DFT results

Task: estimate the phonons alone in r2SCAN, at 300 K result for Nb2Mo in I4/mmm (spin-orbit: if heavy).
Answer: phonon contribution to the electrical resistivity at 300 K 10.02 μΩ·cm and conduction-electron mean free path at 300 K calculated with r2SCAN plus any correction for spin-orbit interaction 7.2 nm

Q: What does phonons alone in PBEsol, with the spins held in order, at 300 K give for TiNbMn2Co4 in P4/mmm?
A: The phonon contribution to the electrical resistivity at 300 K is 17.24 μΩ·cm and the phonon-limited electron mean free path at 300 K is 14.2 nm.

Q: What does the Boltzmann equation for a metal (on r2SCAN's electron-phonon coupling, with PBEsol's spin-orbit correction) give for TaMo in Imma (spin-orbit: if heavy)?
A: The phonon contribution to the electrical resistivity at 300 K is 7.54 μΩ·cm, the lowest principal value of ρ_e-ph at 300 K from r2SCAN with any correction for spin-orbit interaction is 6.08 μΩ·cm, the ρ_max/ρ_min over directions (r2SCAN, SOC-corrected where applicable) is 1.91, the conduction-electron mean free path at 300 K calculated with r2SCAN plus any correction for spin-orbit interaction is 13.4 nm, the electron transport relaxation time τ_tr at 300 K (Drude model, r2SCAN, incl. any SOC correction) is 16.4 fs and the 300 K resistivity of 8-nm-wide square nanowires from r2SCAN, corrected for spin-orbit interaction where applicable is 15.6 μΩ·cm.